Computed values

Crystal	Space group	System	Method	Remark	Result	measured
Mo6Te6Zn	C2, No. 5	-	r2SCAN+rVV10	-	nearest-neighbour Mo–Mo distance 2.62 Å; distance between the nearest zinc and tellurium atoms 2.66 Å; distance between the nearest molybdenum and tellurium atoms 2.80 Å	-
Ag2AsInSe4	P1, No. 1	-	r2SCAN+rVV10	-	pressure derivative of the band gap -115 meV/GPa; computed derivative of the band gap with respect to ln V 4.50 eV; computed change in the smallest direct energy gap per unit volumetric strain 3.19 eV; bulk modulus B 39.2 GPa	-
HfPt2S8Sn	P2/m, No. 10	-	HSE06+D3(BJ)	doubtful: it includes the strain energy of another functional's geometry	formation energy per atom -0.8 eV per atom	-
FePO4	Pna21	-	r2SCAN+U	-	distance to the convex hull 27 meV atom⁻¹; volumetric mass density 2.64 g/cc	FePO4 (α, P3121): density 3.05 g/cm³
Mg4Rh3Zn	I4/mmm, No. 139	-	r2SCAN	metallic, and in good metals electrons carry most of the heat	B/G ratio 1.94; longitudinal speed of sound 5.34 km s⁻¹; transverse speed of sound 2.95 km s⁻¹; average elastic wave velocity vm 3.29 km s⁻¹; ΘD 396 K; minimum phonon thermal conductivity 1.0 W/m-K	-
CuGa2LaPt2	Cmmm, No. 65	-	r2SCAN	-	per-atom electron population of the occupied Cu(3d) states 9.7; occupied Cu 3d band center relative to the Fermi level -3.33 eV; per-atom electron population of the occupied Ga(4s) states 1.2; occupied Ga 4s band center relative to the Fermi level -7.30 eV; per-atom electron population of the occupied Ga(4p) states 2.3; occupied Ga 4p band center relative to the Fermi level -3.78 eV	-
CuMg4Ni	P4/mcc, No. 124	-	r2SCAN	-	energy width ΔE of the hyperbolic window 0.00 eV; average interband ε₂ between 800 and 2500 nm 40	-
BiI6K2Rb	R3, No. 146	indium atom occupying a bismuth lattice site (In_Bi), substituted fraction x = 1/4	LDA	-	computed width of the largest electronic gap close to EF 1.858 eV; computed occupied-unoccupied gap 1.858 eV	-